{"formula": "Pt₃Te₂Se₄", "sg": "C2/m, no. 12", "xc": "DFT (r2SCAN)", "cell volume V (18 atoms) [Å³]": 454.5}
{"formula": "Na₂BiInSe₄", "sg": "P2/m, no. 10", "xc": "MS1", "cell volume V [Å³]": 206.4, "number of formula units Z": 1, "volume per atom [Å³]": 25.80}
{"formula": "ZrTaNbSi6", "sg": "P2", "xc": "DFT (r2SCAN)", "cell volume V (Z = 1) [Å³]": 136.1, "volume per atom [Å³]": 15.12}
{"formula": "MnHgS₂", "sg": "P4̄m2, no. 115", "xc": "PET-OMat-S (machine-learned potential)", "remark": "not the ground state", "cell volume V (Z = 1) [Å³]": 97.36, "volume per atom [Å³]": 24.34}
{"formula": "Sc3Y2N5", "sg": "I4/mmm", "xc": "PW91", "cell volume V [Å³]": 258.7, "number of formula units Z": 2}
{"formula": "SnPb₅SiC", "sg": "I4̄, no. 82", "xc": "hybrid DFT (HSE06)", "cell volume V (Z = 2) [Å³]": 492.4, "volume per atom [Å³]": 30.78}
{"formula": "4Hc-tantalum diselenide", "xc": "r²SCAN+D3(BJ)", "cell volume V (Z = 4) [Å³]": 264.3}
{"formula": "RhBi2", "sg": "P-1", "xc": "r²SCAN+rVV10", "cell volume V (12 atoms) [Å³]": 306.0}
{"formula": "AlGaAs2", "sg": "P4/mmm", "xc": "DFT (LDA)", "cell volume V [Å³]": 73.29, "number of atoms in the cell": 4, "volume per atom [Å³]": 18.32}
{"formula": "Y2Mn12P7", "sg": "P-6", "xc": "DFT-PBE", "cell volume V [Å³]": 268.6, "number of formula units Z": 1}
{"formula": "CdBi₂S₄", "sg": "R3̄m, no. 166", "xc": "r²SCAN+D3(BJ)", "cell volume V (hexagonal axes) [Å³]": 510.1, "number of atoms in the cell": 21}
{"formula": "BaTiNb₂O₈", "sg": "C2/m, no. 12", "xc": "hybrid DFT (HSE06)", "cell volume V [Å³]": 405.8, "number of atoms in the cell": 24}